{"compound": "HgZnSe2", "space_group": "I-42d, #122", "method": "r²SCAN+rVV10 and r²SCAN", "remark": "signs depend on the cell's orientation", "e14 component of the piezoelectric stress tensor [C/m2]": 0.27, "e36 component of the piezoelectric stress tensor [C/m2]": 0.28}
{"compound": "AlTaGe", "space_group": "P4/nmm", "method": "r²SCAN+SOC", "cell volume per atom [A^3/atom]": 17}
{"compound": "NaK3Br4", "space_group": "Cmmm, #65", "method": "AM05", "hole effective mass (harmonic mean over directions) [m0]": 1.286}
{"compound": "SrAl2TeO6", "space_group": "C2/c, #15", "method": "r2SCAN", "strongest infrared line wavenumber [1/cm]": 723, "intensity of the strongest IR band [km/mol]": 1725, "total IR intensity [km/mol]": 7160, "maximum polar-mode LO frequency ω_LO [1/cm]": 893}
{"compound": "HgCd3Te4", "space_group": "P-43m, #215", "system": "F_Te, at the chemical potential limit most favorable to the defect", "method": "r²SCAN+rVV10 with HSE06 band edges", "defect formation energy E^f for a mid-gap Fermi level [eV]": 1.36}
{"compound": "ZrW6Mo", "space_group": "P4/mmm, #123", "method": "r2SCAN", "mean atoms-in-molecules (AIM) charge on Zr [e]": 1.26, "mean atoms-in-molecules (AIM) charge on W [e]": -0.24, "mean atoms-in-molecules (AIM) charge on Mo [e]": 0.16}
{"compound": "Cu2MgSiS4", "space_group": "Pmn21, #31", "method": "r2SCAN", "hole Fröhlich coupling constant": 0.81, "electron polaron coupling constant α": 0.38}
{"compound": "CaYCuTe2Se", "space_group": "Cmcm, #63", "system": "mobile electrons", "method": "r²SCAN + SOC", "remark": "The undoped crystal's own electrons and holes change the coefficient by 10 μV/K or more up to 10¹⁸ per cm³ at 900 K, and the second set's often at heavier doping and lower temperature too. Those values hang on the gap, and on giving electrons and holes the same relaxation time. r2SCAN usually makes a gap too narrow. HSE06 gives these bands a gap of 1.01 eV", "thermoelectric power at 900 K and a carrier density of 1e+18 cm⁻³ [uV/K]": -280, "thermoelectric power at 900 K and a carrier density of 1e+19 cm⁻³ [uV/K]": -379, "thermoelectric power at 900 K and a carrier density of 1e+20 cm⁻³ [uV/K]": -199, "thermoelectric power at 900 K and a carrier density of 1e+21 cm⁻³ [uV/K]": -68}